Computed values

* BaCdSn2Se6 (P1): r²SCAN+rVV10 conventional cell volume 299.7 Å³, number of formula units Z 1
* Fe3Pt (Pm-3m): DFT (LDA) (remark: doubtful) conventional cell volume 43.90 Å³, number of atoms in the cell 4, volume per atom 10.98 Å³
* Hf2FeNi9 (P4/mmm): DFT (r2SCAN) conventional cell volume (12 atoms) 144.4 Å³
* ScTiNO2 (Imma): SCAN conventional cell volume (Z = 4) 213.8 Å³